How well do first-principles methods describe NiAs-type CoSb?

### Lattice constant a
| source | value | notes |
|---|---|---|
| PBEsol | 3.822 Å | calculated |
| r²SCAN | 3.847 Å | calculated |
| measured | 3.893 Å | hexagonal, X-ray powder diffraction |
| measured | 3.87 Å | NiAs type |
| measured | 3.91 Å | hexagonal, X-ray diffraction |

### Entropy at 300 K
| source | value | notes |
|---|---|---|
| PBEsol | 66.02 J/(K mol CoSb) | calculated |
| PET-OMAD-S (machine-learned potential) | 65.42 J/(K mol CoSb) | calculated |
| measured | 70.7 J/(mol K) | standard entropy, hexagonal, 298 K |